First-principles data

Er6MnBi2 (P-62m) was studied in r2SCAN+DMFT at 600 K with a fixed double counting, paramagnetic (remark: 4f levels left out; 4f moments left out), where its paramagnetic DMFT band gap equals 0.0 eV, its correlation-induced mass enhancement calculated with DMFT equals 1.10, its DMFT electronic specific heat coefficient per formula unit equals 10.5 mJ/(mol K²), its largest equal-time local moment along one axis in DMFT equals 2.32 μ_B and its largest long-lived local moment along one axis in paramagnetic DMFT equals 0.50 μ_B.
Within DFT-r2SCAN, SrZn2P2 (P-3m1) (for T = 300 K) is found to have a phononic part of the thermal conductivity for heat flow along the crystallographic a axis of 8.9 W/(m·K), a κ_lat (b axis) of 8.9 W/(m·K) and a lattice thermal conductivity along [001] of 5.9 W/(m·K).
Li2W2O7 (P-1) was studied in DFT-r2SCAN, where its energy above hull (E_hull) equals 0.0 meV atom⁻¹, its cohesion energy equals 5.93 eV atom⁻¹, its crystallographic density Dx equals 6.03 g/cc and its formation energy with SOC equals -2.375 eV atom⁻¹.
Within r2SCAN+rVV10, MgBi2 (Cmcm) is found to have a σ_abs/V for a small spherical nanoparticle in water at λ = 400–700 nm of 15 μm²/μm³ and a σ_abs/V for a small spherical nanoparticle in water at λ = 700–1350 nm of 3.8 μm²/μm³.
TiPtAu (P4/nmm) was studied in DFT-r2SCAN, where its imaginary part of the interband dielectric function at 3 eV equals 25 and its imaginary part of the interband dielectric function at 5 eV equals 9.9.
A dilute Y solute in V3GeC (Cmcm) was studied in DFT-r2SCAN (remark: it replaces V; with a chemical potential of -0.37 eV for the replaced atom), where its solution energy relative to the elemental solute equals 1.55 eV.
Within r2SCAN+U, YBiCr2O8 (F222) is found to have a ratio of bulk modulus to shear modulus of 2.99, a vl of 5.85 km s⁻¹, a vt of 2.81 km s⁻¹, a mean acoustic wave velocity of 3.16 km s⁻¹, a Debye temperature of 394 K and a κ_min of 1.1 W/(m·K).
Within r2SCAN with HSE06 band edges, O_i in CsTa3O6(SeO3)2 (P-3m1) (in the growth environment that most promotes this defect) (remark: further charges may be stable) is found to have an E_form (EF at midgap) of 2.58 eV.
Within r2SCAN+U, SrAgNiF6 (P21/c) is found to have a ratio of bulk modulus to shear modulus of 3.24, a vl of 4.44 km s⁻¹, a vt of 2.08 km s⁻¹, a mean acoustic wave velocity of 2.34 km s⁻¹, a Debye temperature of 290 K and a κ_min of 0.83 W/(m·K).
C13H15ClN2O (P21) was studied in r2SCAN+rVV10, where its ΔEf equals -0.1 eV atom⁻¹.
C dissolved in Cu at 600 K was studied in DFT-r2SCAN, where its ΔG_seg at grain boundaries equals -0.752 eV, its GB segregation energy at the energetically preferred site equals -0.960 eV and its solute-induced volume change ΔV per solute atom equals 9.58 Å³.
Within DFT-r2SCAN, LaY2Sn (Cmcm) is found to have an elastic constant C44 of 26.1 GPa, an elastic constant C55 of 41.5 GPa and an elastic constant C66 of 25.3 GPa.
Within DFT-r2SCAN, Ta2W (Cmcm) is found to have a σ_abs/V for a small spherical nanoparticle in water at λ = 400–700 nm of 14 μm²/μm³ and a σ_abs/V for a small spherical nanoparticle in water at λ = 700–1350 nm of 5.4 μm²/μm³.
Within r2SCAN's bands fitted to HSE06's (with spin-orbit coupling), LaAsSe (Pnma) (temperature: 600, bands: hse06, carriers: electrons, doping: 19) is found to have a HSE06+SOC band gap of the bands used of 0.91 eV.
MgZn5SSe5 (Pm) was studied in DFT-HSE06, where its computed band gap Eg equals 2.7 eV.
KMnF3(111) (Pm-3m) deposited on WSe2(0001) (P63/mmc) was studied in r2SCAN+rVV10, where its W_sep equals 0.287 J m-2, its shortest interatomic distance across the interface equals 2.92 Å and its interface dipole potential equals 0.391 eV.